First-principles data

Au4P10Sn in R3m; r²SCAN; isochoric heat capacity (50 K) 102 J/(mol K); isochoric heat capacity (100 K) 182 J/(mol K); isochoric heat capacity (200 K) 282 J/(mol K); isochoric heat capacity (298 K) 324 J/(mol K); isochoric heat capacity (600 K) 360 J/(mol K); isochoric heat capacity (1000 K) 369 J/(mol K)
ZnVSF5 in P-1; r²SCAN+U; isochoric heat capacity (50 K) 42.4 J/(mol K); isochoric heat capacity (100 K) 87.2 J/(mol K); isochoric heat capacity (200 K) 142.4 J/(mol K); isochoric heat capacity (298 K) 167.2 J/(mol K); isochoric heat capacity (600 K) 190.4 J/(mol K); isochoric heat capacity (1000 K) 196.0 J/(mol K)